{"formula": "InAlO₃", "sg": "Pna2₁", "xc": "Boltzmann equation in r²SCAN", "share of the lattice thermal conductivity that is tunnelling between modes at 300 K by the Boltzmann equation in r2SCAN [%]": 21.64, "ratio of the best direction's lattice thermal conductivity to the worst's at 300 K by the Boltzmann equation in r2SCAN": 1.39, "lattice thermal conductivity in r2SCAN at 300 K in the worst direction [W/(m K)]": 2.50, "mean width of the phonons, as a share of their frequency, at 300 K by the Boltzmann equation in r2SCAN [%]": 2.48, "mean lattice thermal conductivity at 300 K by the Boltzmann equation in r2SCAN [W/(m K)]": 2.89}
{"formula": "Zn₅Ga₆", "sg": "C2/m", "xc": "r2SCAN meta-GGA", "energy of formation [eV/atom]": 0.09}
{"formula": "lithium calcium germanate", "sg": "I4̄2m", "xc": "r2SCAN meta-GGA", "refractive indices for light polarised (across c)": 1.764, "refractive indices for light polarised (along c)": 1.775}
{"formula": "YZrCu₆", "sg": "Pmm2", "xc": "r2SCAN meta-GGA", "states at the Fermi level per eV per atom of its element (Y 4d)": 0.82, "states at the Fermi level per eV per atom of its element (Zr 4d)": 1.88, "states at the Fermi level per eV per atom of its element (Cu 3d)": 0.12}